Formula	Symmetry	System	Functional	Remark	Result	observed
Cs2CaMnBr6	#164	-	DFT-HSE06	-	computed band gap 4.5 eV	-
orthorhombic BaF2	Pnma	Ba vacancy, in the growth that favours it most	r2SCAN with HSE06 band edges	-	formation energy with Fermi level at valence band top (charge +1) 3.13 eV; formation energy with Fermi level at valence band top (charge -1) 3.90 eV; formation energy with Fermi level at valence band top (charge -2) 6.49 eV	-
La2ScZrP4	P2/m	-	PET-OMAD-S (machine-learned potential)	-	lowest optical phonon at the zone centre (negative if imaginary) 85.99 cm⁻¹	-
VSn2PtSe8	P-3m1	-	DFT (LDA)	-	net magnetic moment 0.1 μB per atom	-
NaPaSe2S	#63	-	r2SCAN+rVV10	-	hole mass (along c) 0.50 m_e; hole mass (along b) 2.1 m_e; hole mass (along a) 2.7 m_e	-
MgO	-	(V(Mg) + Li(Mg)) complex	DFT-r2SCAN	-	transition level above valence band (0/-1) 0.24 eV; transition level above valence band (-1/-2) 0.70 eV; transition level above valence band (-2/-3) 1.21 eV	-
Fe3CoRh12	#123	-	r2SCAN + SOC	-	spin magnetisation 0.44 T	-
Ag5Zn2Al	#55	-	DFT-r2SCAN	-	interband ε2 (0.5 eV) 57; interband ε2 (0.75 eV) 32; interband ε2 (1 eV) 20; interband ε2 (1.25 eV) 10; interband ε2 (1.5 eV) 11; interband ε2 (2 eV) 13	-
Cs2PtF6	Fm-3m	-	DFT-r2SCAN	-	energy above hull 0.0 meV/atom; cohesive energy 3.77 eV/atom; density 5.18 g/cm³; formation energy with spin-orbit coupling -2.419 eV/atom	-
ScNiZn	P-62m	-	DFT-r2SCAN	metallic, and in good metals electrons carry most of the heat	bulk over shear modulus 3.70; longitudinal sound speed 5.01 km/s; transverse sound speed 2.23 km/s; mean sound speed 2.52 km/s; Debye temperature 302 K; minimum lattice thermal conductivity 0.85 W/(m K)	-
ScHf2Ni4Ge4	#71	-	DFT-r2SCAN	-	plasma frequency 2.41 eV; rms Fermi velocity 2.45 ×10⁵ m/s; resistivity times mean free path 25.0 ×10⁻¹⁶ Ω m²; lowest plasma frequency 1.84 eV; highest plasma frequency 2.65 eV; resistivity times mean free path along best axis 20.3 ×10⁻¹⁶ Ω m²	-
Sc2OSe2	#12	-	DFT-r2SCAN	-	electron density of states mass 1.7 m_e; effective density of conduction states at 300 K 5.4e+19 per cm³; distance to the next conduction band 0.78 eV; hole mass 0.74 m_e; hole density of states mass 0.77 m_e; effective density of valence states at 300 K 1.7e+19 per cm³	-
Cs2S(100)/GaP(100) interface	-	-	r2SCAN+rVV10 with HSE06 band edges	-	valence offset (film less substrate) -0.693 eV; conduction offset (film less substrate) 0.312 eV	-
C16H12MnN8	#15	-	r2SCAN+rVV10	-	bulk over shear modulus 3.41; longitudinal sound speed 3.50 km/s; transverse sound speed 1.61 km/s; mean sound speed 1.81 km/s; Debye temperature 242 K; minimum lattice thermal conductivity 0.75 W/(m K)	-
MgFeCr4O8	#8	calculated at 300 K	r2SCAN+U	-	median free path (heat carriers) 180 nm; median speed (heat carriers) 4.1 km/s; median lifetime (heat carriers) 35 ps	-
Al2TeS4	#12	-	PET-OMat-S+D3(BJ) (machine-learned potential)	-	volume 22 Å³ per atom	-
Ru/amorphous HfSiO4 interface	-	-	DFT-r2SCAN	a learned potential made the glass	work function of the parted electrode 4.514 eV; unrelaxed work of separation 1.020 J/m²	-
Ta	P-421m	-	DFT-r2SCAN	-	mean linear thermal expansion (100 K) 4.1 ppm/K; mean linear thermal expansion (200 K) 5.1 ppm/K; mean linear thermal expansion (300 K) 5.3 ppm/K; mean linear thermal expansion (400 K) 5.4 ppm/K; mean linear thermal expansion (500 K) 5.5 ppm/K; mean linear thermal expansion (700 K) 5.5 ppm/K	Ta (β, P-421m): linear thermal expansion coefficient 6 10⁻⁶/K (film)
Ce2Ir3Cu	#166	-	DFT-r2SCAN	-	absorption of a small sphere in water (400 to 700 nm) 11 μm²/μm³; absorption of a small sphere in water (700 to 1350 nm) 3.3 μm²/μm³	-
PaCoGe	#62	-	DFT-r2SCAN	-	volume 18 Å³ per atom	-
K2AlF5	#123	-	DFT-r2SCAN	-	vibrational free energy (50 K) 51 meV/atom; vibrational free energy (100 K) 48 meV/atom; vibrational free energy (200 K) 34 meV/atom; vibrational free energy (298 K) 11 meV/atom; vibrational free energy (600 K) -98 meV/atom; vibrational free energy (1000 K) -300 meV/atom	-
SrNiF6(11-20)/SnSe(100) [Pnma] junction	-	-	r2SCAN+rVV10	-	work of separation 1.03 J/m²; shortest distance across 2.02 Å; interface dipole 2.69 eV	-
α-Cs3Sb2Cl9	P-3m1	-	r2SCAN+rVV10	-	vibrational free energy (50 K) 18 meV/atom; vibrational free energy (100 K) 9 meV/atom; vibrational free energy (200 K) -22 meV/atom; vibrational free energy (298 K) -66 meV/atom; vibrational free energy (600 K) -243 meV/atom; vibrational free energy (1000 K) -537 meV/atom	-
LiNbIrIn	#216	-	DFT-r2SCAN	-	nearest neighbours (Li–In) 2.74 Å; nearest neighbours (Li–Nb) 2.74 Å; nearest neighbours (Nb–Ir) 2.74 Å	-